{"compound": "CuGa₃As₂Te₂", "space_group": "P-4m2", "system": "p-type conduction", "method": "HSE06 + spin-orbit coupling", "maximum S²σ/τ at 300 K for abs(S) ≥ 100 μV/K [×10¹⁰ W/(m K² s)]": 5.2, "maximum S²σ/τ at 600 K for abs(S) ≥ 100 μV/K [×10¹⁰ W/(m K² s)]": 24}
{"compound": "BaAs2O6", "space_group": "P-31m", "system": "electrons", "method": "r²SCAN + spin-orbit coupling", "peak relaxation-time-normalized power factor at 300 K [×10¹⁰ W/(m K² s)]": 2.9, "peak relaxation-time-normalized power factor at 600 K [×10¹⁰ W/(m K² s)]": 7.8, "peak relaxation-time-normalized power factor at 900 K [×10¹⁰ W/(m K² s)]": 14}
{"compound": "CuAu-ordered copper indium ditelluride", "space_group": "P-4m2", "system": "p-type conduction", "method": "HSE06 + spin-orbit coupling", "peak relaxation-time-normalized power factor at 300 K [×10¹⁰ W/(m K² s)]": 5.1, "peak relaxation-time-normalized power factor at 600 K [×10¹⁰ W/(m K² s)]": 16, "peak relaxation-time-normalized power factor at 900 K [×10¹⁰ W/(m K² s)]": 32}
{"compound": "La₂BiCuS₅", "space_group": "Pnma", "system": "p-type conduction", "method": "r²SCAN + spin-orbit coupling", "remark": "The undoped crystal's own electrons and holes change the coefficient by 10 μV/K or more up to 10¹⁸ per cm³ at 900 K, and the second set's often at heavier doping and lower temperature too. Those values hang on the gap, and on giving electrons and holes the same relaxation time. r2SCAN usually makes a gap too narrow. HSE06 gives these bands a gap of 1.56 eV", "peak relaxation-time-normalized power factor at 300 K [×10¹⁰ W/(m K² s)]": 6.9, "peak relaxation-time-normalized power factor at 600 K [×10¹⁰ W/(m K² s)]": 13, "peak relaxation-time-normalized power factor at 900 K [×10¹⁰ W/(m K² s)]": 16}
{"compound": "Ag₂TeF₆", "space_group": "P4₂/mnm", "system": "p-type conduction", "method": "r²SCAN + spin-orbit coupling", "peak relaxation-time-normalized power factor at 300 K [×10¹⁰ W/(m K² s)]": 13, "peak relaxation-time-normalized power factor at 600 K [×10¹⁰ W/(m K² s)]": 24, "peak relaxation-time-normalized power factor at 900 K [×10¹⁰ W/(m K² s)]": 32}
{"compound": "K₃(CO₃)F", "space_group": "R-3c", "system": "p-type conduction", "method": "r²SCAN + spin-orbit coupling", "remark": "The holes are so heavy that they may hop rather than move in bands, which the calculation assumes", "peak relaxation-time-normalized power factor at 300 K [×10¹⁰ W/(m K² s)]": 4.4, "peak relaxation-time-normalized power factor at 600 K [×10¹⁰ W/(m K² s)]": 3.4, "peak relaxation-time-normalized power factor at 900 K [×10¹⁰ W/(m K² s)]": 2.5}
{"compound": "Pb₉TiO₁₁", "space_group": "P4", "system": "p-type conduction", "method": "HSE06 + spin-orbit coupling", "peak relaxation-time-normalized power factor at 300 K [×10¹⁰ W/(m K² s)]": 7.3, "peak relaxation-time-normalized power factor at 600 K [×10¹⁰ W/(m K² s)]": 12, "peak relaxation-time-normalized power factor at 900 K [×10¹⁰ W/(m K² s)]": 16}
{"compound": "Ag3TaSe2S2", "space_group": "Cmm2", "system": "holes", "method": "r²SCAN + spin-orbit coupling", "peak relaxation-time-normalized power factor at 300 K [×10¹⁰ W/(m K² s)]": 15, "peak relaxation-time-normalized power factor at 600 K [×10¹⁰ W/(m K² s)]": 38, "peak relaxation-time-normalized power factor at 900 K [×10¹⁰ W/(m K² s)]": 55}
{"compound": "Ba₂Ca₂BiSbS", "space_group": "I4mm", "system": "free carriers (electrons)", "method": "r²SCAN + spin-orbit coupling", "remark": "The undoped crystal's own electrons and holes change the coefficient by 10 μV/K or more up to 10¹⁸ per cm³ at 600 K and up to 10¹⁹ at 900 K, and the second set's often at heavier doping and lower temperature too. Those values hang on the gap, and on giving electrons and holes the same relaxation time. r2SCAN usually makes a gap too narrow. HSE06 gives these bands a gap of 0.56 eV", "maximum S²σ/τ at 900 K for abs(S) ≥ 100 μV/K [×10¹⁰ W/(m K² s)]": 13}
{"compound": "MgZn7Se8", "space_group": "F-43m", "system": "holes", "method": "r²SCAN + spin-orbit coupling", "maximum S²σ/τ at 300 K for abs(S) ≥ 100 μV/K [×10¹⁰ W/(m K² s)]": 7.1}
{"compound": "double perovskite Ba₂YSbO₆", "system": "p-type conduction", "method": "r²SCAN + spin-orbit coupling", "peak relaxation-time-normalized power factor at 300 K [×10¹⁰ W/(m K² s)]": 34, "peak relaxation-time-normalized power factor at 600 K [×10¹⁰ W/(m K² s)]": 58, "peak relaxation-time-normalized power factor at 900 K [×10¹⁰ W/(m K² s)]": 67}
{"compound": "cadmium telluromolybdate", "space_group": "P-42₁m", "system": "free carriers (electrons)", "method": "r²SCAN + spin-orbit coupling", "peak relaxation-time-normalized power factor at 300 K [×10¹⁰ W/(m K² s)]": 25, "peak relaxation-time-normalized power factor at 600 K [×10¹⁰ W/(m K² s)]": 47, "peak relaxation-time-normalized power factor at 900 K [×10¹⁰ W/(m K² s)]": 56}
{"compound": "TiS2", "space_group": "P63mc", "system": "electrons", "method": "r²SCAN + spin-orbit coupling", "remark": "The undoped crystal's own electrons and holes change the coefficient by 10 μV/K or more up to 10¹⁹ per cm³ at 300 K, up to 10²⁰ at 600 K and up to 10²¹ at 900 K, and the second set's often at heavier doping and lower temperature too. Those values, of which some even have their sign reversed, hang on the gap, and on giving electrons and holes the same relaxation time. r2SCAN usually makes a gap too narrow. HSE06 gives these bands a gap of 0.68 eV", "peak relaxation-time-normalized power factor at 300 K [×10¹⁰ W/(m K² s)]": 45, "peak relaxation-time-normalized power factor at 600 K [×10¹⁰ W/(m K² s)]": 86, "peak relaxation-time-normalized power factor at 900 K [×10¹⁰ W/(m K² s)]": 110}
{"compound": "Ca2V2O7", "space_group": "C2/m", "system": "electrons", "method": "HSE06 + spin-orbit coupling", "peak relaxation-time-normalized power factor at 300 K [×10¹⁰ W/(m K² s)]": 12, "peak relaxation-time-normalized power factor at 600 K [×10¹⁰ W/(m K² s)]": 19, "peak relaxation-time-normalized power factor at 900 K [×10¹⁰ W/(m K² s)]": 19}
{"compound": "Rb2S2", "space_group": "P-62m", "system": "electrons", "method": "HSE06 + spin-orbit coupling", "maximum S²σ/τ at 300 K for abs(S) ≥ 100 μV/K [×10¹⁰ W/(m K² s)]": 5.1, "maximum S²σ/τ at 600 K for abs(S) ≥ 100 μV/K [×10¹⁰ W/(m K² s)]": 20}
{"compound": "Ba₃ZrTi₂O₉", "space_group": "P-3m1", "system": "p-type conduction", "method": "r²SCAN + spin-orbit coupling", "peak relaxation-time-normalized power factor at 300 K [×10¹⁰ W/(m K² s)]": 35, "peak relaxation-time-normalized power factor at 600 K [×10¹⁰ W/(m K² s)]": 59, "peak relaxation-time-normalized power factor at 900 K [×10¹⁰ W/(m K² s)]": 72}
{"compound": "SrCuScSe₂S", "space_group": "Cmcm", "system": "free carriers (electrons)", "method": "HSE06 + spin-orbit coupling", "peak relaxation-time-normalized power factor at 300 K [×10¹⁰ W/(m K² s)]": 3.5, "peak relaxation-time-normalized power factor at 600 K [×10¹⁰ W/(m K² s)]": 10, "peak relaxation-time-normalized power factor at 900 K [×10¹⁰ W/(m K² s)]": 19}
{"compound": "NaCaAlF₆", "space_group": "P321", "system": "free carriers (electrons)", "method": "HSE06 + spin-orbit coupling", "peak relaxation-time-normalized power factor at 300 K [×10¹⁰ W/(m K² s)]": 3.2, "peak relaxation-time-normalized power factor at 600 K [×10¹⁰ W/(m K² s)]": 9.1, "peak relaxation-time-normalized power factor at 900 K [×10¹⁰ W/(m K² s)]": 17}
{"compound": "Ba₂La₂ZnW₂O₁₂", "space_group": "R-3", "system": "free carriers (electrons)", "method": "r²SCAN + spin-orbit coupling", "remark": "The electrons are so heavy that they may hop rather than move in bands, which the calculation assumes", "peak relaxation-time-normalized power factor at 300 K [×10¹⁰ W/(m K² s)]": 12, "peak relaxation-time-normalized power factor at 600 K [×10¹⁰ W/(m K² s)]": 10, "peak relaxation-time-normalized power factor at 900 K [×10¹⁰ W/(m K² s)]": 8.8}
{"compound": "ZrMoO5", "space_group": "C2/c", "system": "electrons", "method": "r²SCAN + spin-orbit coupling", "peak relaxation-time-normalized power factor at 300 K [×10¹⁰ W/(m K² s)]": 6.9, "peak relaxation-time-normalized power factor at 600 K [×10¹⁰ W/(m K² s)]": 18, "peak relaxation-time-normalized power factor at 900 K [×10¹⁰ W/(m K² s)]": 23}
{"compound": "barium hexafluoronickelate(IV)", "space_group": "R-3m", "system": "p-type conduction", "method": "r²SCAN+U + spin-orbit coupling", "peak relaxation-time-normalized power factor at 300 K [×10¹⁰ W/(m K² s)]": 10, "peak relaxation-time-normalized power factor at 600 K [×10¹⁰ W/(m K² s)]": 19, "peak relaxation-time-normalized power factor at 900 K [×10¹⁰ W/(m K² s)]": 21}
{"compound": "MgCdSe2", "space_group": "Cm", "system": "electrons", "method": "HSE06 + spin-orbit coupling", "peak relaxation-time-normalized power factor at 300 K [×10¹⁰ W/(m K² s)]": 1.7, "peak relaxation-time-normalized power factor at 600 K [×10¹⁰ W/(m K² s)]": 4.6, "peak relaxation-time-normalized power factor at 900 K [×10¹⁰ W/(m K² s)]": 8.2}
{"compound": "Cd₃BeO₄", "space_group": "Pmn2₁", "system": "p-type conduction", "method": "HSE06 + spin-orbit coupling", "peak relaxation-time-normalized power factor at 300 K [×10¹⁰ W/(m K² s)]": 13, "peak relaxation-time-normalized power factor at 600 K [×10¹⁰ W/(m K² s)]": 30, "peak relaxation-time-normalized power factor at 900 K [×10¹⁰ W/(m K² s)]": 38}
{"compound": "MgBeSn2As4", "space_group": "I-4", "system": "electrons", "method": "r²SCAN + spin-orbit coupling", "remark": "The undoped crystal's own electrons and holes change the coefficient by 10 μV/K or more up to 10¹⁸ per cm³ at 900 K, and the second set's often at heavier doping and lower temperature too. Those values hang on the gap, and on giving electrons and holes the same relaxation time. r2SCAN usually makes a gap too narrow. HSE06 gives these bands a gap of 1.20 eV", "peak relaxation-time-normalized power factor at 300 K [×10¹⁰ W/(m K² s)]": 6.9, "peak relaxation-time-normalized power factor at 600 K [×10¹⁰ W/(m K² s)]": 28, "peak relaxation-time-normalized power factor at 900 K [×10¹⁰ W/(m K² s)]": 53}